Sr3V2O8 [R-3m] by MACE-MPA-0 (machine-learned potential) -> cell volume (hexagonal axes, Z = 3) 573.5 Å³, volume per atom 14.70 Å³
AlO(OH) [Pmn21] by vdW-DF2 -> cell volume 61.52 Å³, number of atoms in the cell 8
CsCl-type TlY [Pm-3m, no. 221] by GGA-PBEsol -> cell volume 52.02 Å³, number of formula units Z 1
KCaBN2 [I-4m2, no. 119] by N12 -> cell volume 201.5 Å³, number of atoms in the cell 10
MgCoGa2 [P2_1/c, no. 14] by r²SCAN -> cell volume (Z = 4) 237.8 Å³, volume per atom 14.87 Å³
BaPt2Cu2Au [Cccm, no. 66] by r²SCAN -> cell volume (24 atoms) 454.3 Å³
ZrPtAu [Cmcm] by r²SCAN -> cell volume 216.6 Å³, number of atoms in the cell 12
WRuAl2 [Cmcm, no. 63] by GGA-PBEsol -> cell volume (16 atoms) 228.6 Å³
ZrTaOs2Ir2 [P4/mmm, no. 123] by r²SCAN -> cell volume 188.9 Å³, number of formula units Z 2
MoAu3Ni [C2/c, no. 15] by EAM (force field) -> cell volume 320.0 Å³, number of formula units Z 4
TiNiGe [P6_3mc, no. 186] by r²SCAN -> cell volume 84.90 Å³, number of formula units Z 2
MoSnTe4 [P3m1, no. 156] by r2SCAN+rVV10 -> cell volume (Z = 1) 175.2 Å³
ordered Mg0.125Cd0.5Zn0.375Se [P3m1, no. 156] by GGA-PBEsol -> cell volume 411.9 Å³, number of atoms in the cell 16, volume per atom 25.74 Å³
AgCo2Al3 [P2/m, no. 10] by GGA-PBEsol -> cell volume 78.26 Å³, number of atoms in the cell 6, volume per atom 13.04 Å³
Cs2AgBiBr6 double perovskite by vdW-DF-cx -> cell volume (40 atoms) 1418 Å³
BaZr5P6 [P-3m1, no. 164] by r²SCAN -> cell volume 247.6 Å³, number of formula units Z 1
hexagonal close-packed Ta by r²SCAN -> cell volume 37.09 Å³, number of atoms in the cell 2, volume per atom 18.54 Å³
simmonsite Na2LiAlF6 by r²SCAN -> cell volume (20 atoms) 206.8 Å³
KMg4Bi3 [R-3m, no. 166] by MS2 -> cell volume (hexagonal axes) 771.7 Å³, number of formula units Z 3
Ca2ScRh3 [R-3m, no. 166] by GGA-PBE -> cell volume (hexagonal axes, Z = 3) 351.5 Å³
alpha-Ti [P63/mmc] by GGA-PBEsol -> cell volume (2 atoms) 33.45 Å³, volume per atom 16.73 Å³
Ge5Sn7 [P3m1, no. 156] by MACE-MPA-0 (machine-learned potential) -> cell volume 362.1 Å³, number of formula units Z 1
CsCl-type TlBr [Pm-3m] by GGA-PBEsol -> cell volume (2 atoms) 59.98 Å³
pyrite-type MgTe2 [Pa-3] by rMS-RPBEl -> cell volume (Z = 4) 361.3 Å³
NaBaAgSnTeS3 [P1] by GGA-PBEsol -> cell volume (Z = 1) 214.2 Å³
Sc2AlIn3N6 [P2/m, no. 10] by GGA-PBEsol -> cell volume 137.4 Å³, number of formula units Z 1
Th2Cu2Sn [Cmmm, no. 65] by r2SCAN+rVV10 -> cell volume 226.2 Å³, number of atoms in the cell 10, volume per atom 22.62 Å³
Na2CaCuBr5 [Cmc2_1, no. 36] by r2SCAN+rVV10 -> cell volume (Z = 4) 956.2 Å³, volume per atom 26.56 Å³
PtCd3 [P4/mmm] by r²SCAN -> cell volume (4 atoms) 74.04 Å³
La6IrGe2 [P-62m, no. 189] by r²SCAN -> cell volume 258.9 Å³, number of atoms in the cell 9
SrPbSe2 [R-3m, no. 166] by HSE -> cell volume (hexagonal axes, 12 atoms) 363.3 Å³
Ba3N [P6_3/mcm, no. 193] by MACE-MPA-0 (machine-learned potential) -> cell volume 369.7 Å³, number of formula units Z 2